| Formula | Space group | Case | Theory | Remark | Result |
|---|---|---|---|---|---|
| Cu2HgSiSeS3 | Cm | electrons | r2SCAN+SOC | The undoped crystal's own electrons and holes change the coefficient by 10 μV/K or more up to 10¹⁹ per cm³ at 900 K, and the second set's often at heavier doping and lower temperature too. Those values hang on the gap, and on giving electrons and holes the same relaxation time. r2SCAN usually makes a gap too narrow. HSE06 gives these bands a gap of 1.39 eV | 900 K Seebeck coefficient when doped to 1e+18 carriers per cubic centimeter -259 uV/K; 900 K Seebeck coefficient when doped to 1e+19 carriers per cubic centimeter -260 uV/K; 900 K Seebeck coefficient when doped to 1e+20 carriers per cubic centimeter -152 uV/K |
| monoclinic barium arsenide BaAs3 | C2/m | holes | r2SCAN+SOC | The undoped crystal's own electrons and holes change the coefficient by 10 μV/K or more up to 10²⁰ per cm³ at 300 K, up to 10²⁰ at 600 K and up to 10²⁰ at 900 K, and the second set's often at heavier doping and lower temperature too. Those values, of which some even have their sign reversed, hang on the overlap, and on giving electrons and holes the same relaxation time. r2SCAN can close a real gap | 900 K Seebeck coefficient when doped to 1e+18 carriers per cubic centimeter -14 uV/K; 900 K Seebeck coefficient when doped to 1e+19 carriers per cubic centimeter -11 uV/K; 900 K Seebeck coefficient when doped to 1e+20 carriers per cubic centimeter 16 uV/K; 900 K Seebeck coefficient when doped to 1e+21 carriers per cubic centimeter 31 uV/K |
| rhombohedral B2 Ca1 O6 Zr1 | R-3 | holes | HSE06+SOC | - | 900 K Seebeck coefficient when doped to 1e+18 carriers per cubic centimeter 836 uV/K; 900 K Seebeck coefficient when doped to 1e+19 carriers per cubic centimeter 638 uV/K; 900 K Seebeck coefficient when doped to 1e+20 carriers per cubic centimeter 439 uV/K; 900 K Seebeck coefficient when doped to 1e+21 carriers per cubic centimeter 243 uV/K |
| monoclinic Cu2 Hg1 S2 Se2 Si1 | C2 | electrons | r2SCAN+SOC | The undoped crystal's own electrons and holes change the coefficient by 10 μV/K or more up to 10¹⁸ per cm³ at 600 K and up to 10¹⁹ at 900 K, and the second set's often at heavier doping and lower temperature too. Those values hang on the gap, and on giving electrons and holes the same relaxation time. r2SCAN usually makes a gap too narrow. HSE06 gives these bands a gap of 1.19 eV | 900 K Seebeck coefficient when doped to 1e+18 carriers per cubic centimeter -196 uV/K; 900 K Seebeck coefficient when doped to 1e+19 carriers per cubic centimeter -220 uV/K; 900 K Seebeck coefficient when doped to 1e+20 carriers per cubic centimeter -143 uV/K |
| h-BN | - | electrons | HSE06+SOC | - | 900 K Seebeck coefficient when doped to 1e+18 carriers per cubic centimeter -743 uV/K; 900 K Seebeck coefficient when doped to 1e+19 carriers per cubic centimeter -545 uV/K; 900 K Seebeck coefficient when doped to 1e+20 carriers per cubic centimeter -348 uV/K; 900 K Seebeck coefficient when doped to 1e+21 carriers per cubic centimeter -165 uV/K |
| triclinic F1 K1 O4 S1 Sn1 | P-1 | electrons | r2SCAN+SOC | - | 900 K Seebeck coefficient when doped to 1e+18 carriers per cubic centimeter -758 uV/K; 900 K Seebeck coefficient when doped to 1e+19 carriers per cubic centimeter -560 uV/K; 900 K Seebeck coefficient when doped to 1e+20 carriers per cubic centimeter -363 uV/K; 900 K Seebeck coefficient when doped to 1e+21 carriers per cubic centimeter -172 uV/K |
| triclinic Ag2 Ba1 S1 Se3 Sn1 | P1 | holes | r2SCAN+SOC | The undoped crystal's own electrons and holes change the coefficient by 10 μV/K or more up to 10¹⁸ per cm³ at 600 K and up to 10¹⁹ at 900 K, and the second set's often at heavier doping and lower temperature too. Those values hang on the gap, and on giving electrons and holes the same relaxation time. r2SCAN usually makes a gap too narrow. HSE06 gives these bands a gap of 0.98 eV | 900 K Seebeck coefficient when doped to 1e+18 carriers per cubic centimeter 141 uV/K; 900 K Seebeck coefficient when doped to 1e+19 carriers per cubic centimeter 317 uV/K; 900 K Seebeck coefficient when doped to 1e+20 carriers per cubic centimeter 155 uV/K |
| hexagonal Rb3Bi | P63/mmc | holes | HSE06+SOC | - | 900 K Seebeck coefficient when doped to 1e+18 carriers per cubic centimeter -76 uV/K; 900 K Seebeck coefficient when doped to 1e+19 carriers per cubic centimeter -75 uV/K; 900 K Seebeck coefficient when doped to 1e+20 carriers per cubic centimeter -53 uV/K; 900 K Seebeck coefficient when doped to 1e+21 carriers per cubic centimeter 106 uV/K |
| MgCdTeSe | I212121 | holes | r2SCAN+SOC | - | 900 K Seebeck coefficient when doped to 1e+18 carriers per cubic centimeter 704 uV/K; 900 K Seebeck coefficient when doped to 1e+19 carriers per cubic centimeter 507 uV/K; 900 K Seebeck coefficient when doped to 1e+20 carriers per cubic centimeter 316 uV/K; 900 K Seebeck coefficient when doped to 1e+21 carriers per cubic centimeter 153 uV/K |
| rhombohedral ZrTi2Ni9 intermetallic | R-3m | electrons | r2SCAN+SOC | The undoped crystal's own electrons and holes change the coefficient by 10 μV/K or more up to 10²¹ per cm³ at 300 K, up to 10²¹ at 600 K and up to 10²¹ at 900 K, and the second set's often at heavier doping and lower temperature too. Those values, of which some even have their sign reversed, hang on the overlap, and on giving electrons and holes the same relaxation time. HSE06 gives these bands no gap | 900 K Seebeck coefficient when doped to 1e+18 carriers per cubic centimeter 8 uV/K; 900 K Seebeck coefficient when doped to 1e+19 carriers per cubic centimeter 8 uV/K; 900 K Seebeck coefficient when doped to 1e+20 carriers per cubic centimeter 7 uV/K; 900 K Seebeck coefficient when doped to 1e+21 carriers per cubic centimeter 0 uV/K |
| tetragonal samarium copper phosphide SmCuP2 | I4/mmm | holes | HSE06 | - | 900 K Seebeck coefficient when doped to 1e+18 carriers per cubic centimeter -7 uV/K; 900 K Seebeck coefficient when doped to 1e+19 carriers per cubic centimeter -7 uV/K; 900 K Seebeck coefficient when doped to 1e+20 carriers per cubic centimeter -8 uV/K; 900 K Seebeck coefficient when doped to 1e+21 carriers per cubic centimeter -19 uV/K |
| triclinic Ge1 K4 O4 | P-1 | holes | HSE06+SOC | The holes are so heavy that they may hop rather than move in bands, which the calculation assumes | 900 K Seebeck coefficient when doped to 1e+18 carriers per cubic centimeter 851 uV/K; 900 K Seebeck coefficient when doped to 1e+19 carriers per cubic centimeter 653 uV/K; 900 K Seebeck coefficient when doped to 1e+20 carriers per cubic centimeter 455 uV/K; 900 K Seebeck coefficient when doped to 1e+21 carriers per cubic centimeter 256 uV/K |
| WC-type NbN | P-6m2 | holes | r2SCAN+SOC | The undoped crystal's own electrons and holes change the coefficient by 10 μV/K or more up to 10²⁰ per cm³ at 300 K, up to 10²¹ at 600 K and up to 10²¹ at 900 K, and the second set's often at heavier doping and lower temperature too. Those values hang on the overlap, and on giving electrons and holes the same relaxation time. r2SCAN can close a real gap. HSE06 gives these bands no gap | 900 K Seebeck coefficient when doped to 1e+18 carriers per cubic centimeter 61 uV/K; 900 K Seebeck coefficient when doped to 1e+19 carriers per cubic centimeter 61 uV/K; 900 K Seebeck coefficient when doped to 1e+20 carriers per cubic centimeter 67 uV/K; 900 K Seebeck coefficient when doped to 1e+21 carriers per cubic centimeter 93 uV/K |
| monoclinic As2 Ba1 O8 Si1 | C2/m | electrons | HSE06+SOC | - | 900 K Seebeck coefficient when doped to 1e+18 carriers per cubic centimeter -540 uV/K; 900 K Seebeck coefficient when doped to 1e+19 carriers per cubic centimeter -343 uV/K; 900 K Seebeck coefficient when doped to 1e+20 carriers per cubic centimeter -161 uV/K |
| tetragonal barium zirconium titanium oxide Ba4Zr3TiO12 | I4mm | electrons | r2SCAN+SOC | - | 900 K Seebeck coefficient when doped to 1e+18 carriers per cubic centimeter -741 uV/K; 900 K Seebeck coefficient when doped to 1e+19 carriers per cubic centimeter -543 uV/K; 900 K Seebeck coefficient when doped to 1e+20 carriers per cubic centimeter -346 uV/K; 900 K Seebeck coefficient when doped to 1e+21 carriers per cubic centimeter -162 uV/K |